ZrFePt2 (space group P4/mmm)
functional: r2SCAN with spin–orbit coupling
orbital moment of Pt for a-axis magnetisation: 0.018 μB